Simulation summary

r2SCAN+rVV10 run on double perovskite AlNbO6Sr2 finished: net magnetic moment per f.u. = 0.00 μ_B
r2SCAN run on Ca2GaSi (Amm2) finished: net moment per formula unit = 0.00 μB
SCAN+rVV10 run on FMnS5 (C2) (remark: another spin order may be lower) finished: net magnetic moment = 3.66 μB/formula unit
revTPSS run on LaRhCu (Imma) finished: total magnetic moment = 0.00 μB per formula unit
TASK run on MnO (P6_3mc) (remark: not the ground state) finished: magnetic moment = 5.0 μB/formula unit
WC run on CoPt2Pd (R-3m) finished: net moment per formula unit = 2.91 μB
r2SCAN run on CoCuAl2 (P4/mmm) (remark: other calculations of this phase find no net moment) finished: net magnetic moment per f.u. = 0.64 μ_B
HSEsol run on RbTl2I3 (I4/mmm) finished: net magnetic moment = 0.00 μB per formula unit
PW91 run on CoIr (R-3m) (remark: not the ground state) finished: total spin moment = 1.50 μB/formula unit
r2SCAN+D4 run on SiTe (R3m) finished: net magnetic moment = 0.00 μB per formula unit
r2SCAN run on Cs2F6FeRb (Fm-3m) (remark: other calculations of this phase find no net moment) finished: magnetic moment per formula unit = 5.0 μB
r2SCAN run on Al2Ca2O5 (Pbam) finished: net moment per formula unit = 0.00 μB
PBEsol run on PbPd2Sm (Pmma) (remark: 4f moments left out) finished: net moment per formula unit = 0.00 μB
r2SCAN run on NiPdSi2 (P2_1/m) finished: net magnetic moment = 0.00 μB/formula unit
r2SCAN run on Ni16CoFe6Si7O40 (Imm2) finished: magnetic moment = 38.60 μB/formula unit
PBEsol run on Co2In2Pd3 (C2/m) (remark: another spin order may be lower) finished: total magnetic moment = 3.14 μB per formula unit